Computed values

Formula & Symmetry & Method & Result \\
\hline
ordered ZnS0.25Se0.75 & P-43m, no. 215 & r²SCAN & unit cell volume 175.2 Å³; number of atoms in the cell 8; volume per atom 21.90 Å³ \\
Ti3GaN4 & Pm-3m, no. 221 & PET-OMat-S (machine-learned potential) & volume of the conventional unit cell 78.00 Å³; number of atoms in the cell 8; volume per atom 9.750 Å³ \\
SmOs4B4 & P42/n, no. 86 & r²SCAN & volume of the conventional unit cell (18 atoms) 228.2 Å³ \\
NiAs-type CoAs & - & MACE-MPA-0 (machine-learned potential) & unit-cell volume (Z = 2) 55.46 Å³ \\
ScTiTa2B8 & Pmmm, no. 47 & r²SCAN & unit cell volume (12 atoms) 109.0 Å³ \\
ZnCd5O6 & P31m, no. 157 & r2SCAN+rVV10 & unit cell volume (12 atoms) 182.9 Å³; volume per atom 15.24 Å³ \\
K2AgAs3Se6 & P21/c, no. 14 & r2SCAN+rVV10 & volume of the unit cell 1336 Å³; number of formula units Z 4; volume per atom 27.84 Å³ \\
TaCo2Al5 & I4/mmm, no. 139 & r²SCAN & volume of the conventional unit cell 215.8 Å³; number of atoms in the cell 16 \\
liberite (Li2BeSiO4) & - & r2SCAN+rVV10 & cell volume 139.4 Å³; number of formula units Z 2; volume per atom 8.710 Å³ \\
Ti2NbTe6 & C2/m, no. 12 & optB88-vdW & unit cell volume 526.9 Å³; number of atoms in the cell 18; volume per atom 29.27 Å³ \\
Al2CoSn & P63/mmc, no. 194 & r²SCAN & volume of the unit cell 126.4 Å³; number of formula units Z 2; volume per atom 15.80 Å³ \\
Ca5In4Al & P4/mmm & r2SCAN+SOC & unit cell volume 277.5 Å³; number of formula units Z 1 \\
Rb2LiNbSe4 & Fddd, no. 70 & r2SCAN+rVV10 & unit cell volume (Z = 8) 2025 Å³ \\
Sc4RhCu2Sn & R-3m, no. 166 & PET-OMat-S (machine-learned potential) & volume of the conventional unit cell (hexagonal axes) 445.3 Å³; number of formula units Z 3 \\
ordered Ga0.5Al0.5P & P3m1, no. 156 & GFN1-xTB (tight binding) & cell volume 87.72 Å³; number of atoms in the cell 4 \\
Fe53Au & R32 & r²SCAN & unit cell volume (hexagonal axes, Z = 3) 1993 Å³ \\
Sn6Se5Te & C2/m, no. 12 & GGA-PBEsol & conventional cell volume (24 atoms) 649.5 Å³ \\
MgZnK2F6 & Fm-3m, no. 225 & r²SCAN & unit cell volume 517.1 Å³; number of formula units Z 4 \\
V2Be3Si & P63/mmc & r²SCAN & unit cell volume (12 atoms) 121.3 Å³ \\
YOs2Si2 & I4/mmm, no. 139 & r2SCAN+rVV10 & cell volume 165.5 Å³; number of formula units Z 2 \\
layered LiVO2 & - & PBE+D3 & cell volume V (hexagonal axes) 101.2 Å³; number of atoms in the cell 12 \\
chalcopyrite AgAlS2 & - & GGA-PBEsol & cell volume V 330.9 Å³; number of atoms in the cell 16 \\
Pt3InSb & P-6m2 & r²SCAN & unit-cell volume 95.81 Å³; number of formula units Z 1; volume per atom 19.16 Å³ \\
chalcopyrite CuInTe2 & - & vdW-DF-cx & unit cell volume 479.7 Å³; number of atoms in the cell 16; volume per atom 29.98 Å³ \\